[DFT-r2SCAN] famatinite Cu3SbS4 [I-42m, #121], Cu 2p core electrons, reference: copper, in space group 225: binding energy from the Fermi level = 932.35 eV, binding energy shift = -0.35 eV, initial state part of the shift = -0.81 eV, screening part of the shift = 0.46 eV
[DFT-r2SCAN] 9R-barium ruthenium trioxide [R-3m, #166] (remark: has imaginary modes; may be too low, without LO-TO splitting): highest phonon frequency = 641 cm-1